Q: What does DFT-r2SCAN give for YOsB₄ in Pbam?
A: The plasma frequency is 2.92 eV, the rms Fermi velocity is 4.92 ×10⁵ m/s, the resistivity times mean free path is 30.2 ×10⁻¹⁶ Ω m², the lowest plasma frequency is 2.64 eV, the highest plasma frequency is 3.06 eV and the resistivity times mean free path along best axis is 26.2 ×10⁻¹⁶ Ω m².

Task: estimate the DFT-r2SCAN result for FeNiRhIr in Pmm2.
Answer: electrons per atom (filled shells, Ir 5d) 8.0 and band centre from the Fermi level (filled shells, Ir 5d) -3.42 eV

Task: estimate the r2SCAN+U result for NiPtHfO₆ in P4₂nm (300 K).
Answer: cubic forces at classical thermal displacements percent of harmonic 15, four phonon percent of heat carrying phonons scattering 6 and tunnelling percent of conductivity 4

Q: What does r2SCAN+rVV10 give for Nb₂CSe₂ in P3̄m1?
A: The shear modulus is 50.1 GPa, the Young's modulus is 122 GPa, the Poisson ratio is 0.22, the density is 6.80 g/cm³ and the hydrostatic bulk modulus is 57.3 GPa.